GGA-PBEsol predicts that CdScAlO₄ (R3m) has a unit cell volume (hexagonal axes) of 258.0 Å³ and a number of formula units Z of 3.
GGA-PBEsol gives MnBPb (P2₁/m) a unit cell volume (6 atoms) of 92.55 Å³ and a volume per atom of 15.43 Å³.
GGA-PBEsol predicts that IrSn4 (P4/nbm) has a unit cell volume of 225.7 Å³ and a number of atoms in the cell of 10.
r²SCAN gives Hf₃Nb₂Ga₃B (P6₃/mcm) a unit cell volume (18 atoms) of 300.2 Å³.